{"compound": "cuprite Cu₂O", "system": "O 1s core-level photoemission, reference: IrO2, in space group 136", "method": "r2SCAN", "BE relative to the VBM [eV]": 530.92, "BE shift [eV]": 0.92, "initial-state component of the XPS chemical shift [eV]": 0.10, "screening contribution to the core-level shift [eV]": 0.82}
{"compound": "calcium ferrite-type SrIn₂O₄", "system": "In 3d5/2 core-level photoemission", "method": "HSE06", "BE relative to the VBM [eV]": 439.17}
{"compound": "TiSn2O4", "space_group": "P42/mbc", "system": "Sn 3d core level, reference: white tin, in space group 141", "method": "r2SCAN", "BE relative to the VBM [eV]": 485.39, "BE shift [eV]": 0.49, "initial-state component of the XPS chemical shift [eV]": -0.99, "screening contribution to the core-level shift [eV]": 1.48}
{"compound": "t-ZrO₂", "system": "O 1s core-level photoemission, reference: IrO2, in space group 136", "method": "r2SCAN", "BE relative to the VBM [eV]": 527.61, "BE shift [eV]": -2.39, "initial-state component of the XPS chemical shift [eV]": -3.85, "screening contribution to the core-level shift [eV]": 1.46}
{"compound": "Al₈SbAs₇", "space_group": "F4̄3m", "system": "As 3d5/2 core-level photoemission", "method": "HSE06", "BE relative to the VBM [eV]": 39.75}
{"compound": "lanthanum molybdenum oxide (La₃MoO₇)", "space_group": "Pmn2₁", "system": "O 1s core-level photoemission", "method": "r²SCAN+U", "BE relative to the VBM [eV]": 528.94}